r2SCAN gives orthorhombic Mg₂CuZn₂ (Cmc2₁) a 3d-projected local density of states at the Fermi level per eV per copper atom of 0.041 and a 3d-projected local density of states at the Fermi level per eV per zinc atom of 0.004.

r2SCAN+rVV10 gives trigonal BiPt₂Se₃ (P-3m1) a mean atomic volume of 22 Å³ per atom.

HSE03 predicts that orthorhombic BiAuOSe (Cmme) (cell parameters taken from YAuOSe) has a calculated band-gap energy of 0.2 eV.

PBEsol gives trigonal CaZn₅S₄Se₂ (P3m1) a relative permittivity ε_r (electronic contribution, averaged over directions) of 6.128 and a zero-frequency electronic refractive index (directional average) of 2.475.